Computed values

Q: What does r2SCAN give for orthorhombic GeTe2F12 in Pnnm, orthorhombic?
A: The conduction-band density-of-states effective mass is 1.7 m_e, the N_c at 300 K is 5.7e+19 cm⁻³, the energy difference between the first and second conduction bands is 0.17 eV, the hole effective mass is 3.3 m_e, the hole DOS mass m_dh is 5.4 m_e and the N_V (300 K) is 3.2e+20 cm⁻³.

Q: What does r2SCAN+U give for triclinic Ca2TaVO6 in P-1, triclinic?
A: The conduction-band density-of-states effective mass is 14 m_e, the N_c at 300 K is 1.3e+21 cm⁻³, the energy distance to the next-lowest conduction band with the same spin orientation is 0.01 eV, the hole effective mass is 3.4 m_e, the hole DOS mass m_dh is 11 m_e and the N_V (300 K) is 8.9e+20 cm⁻³.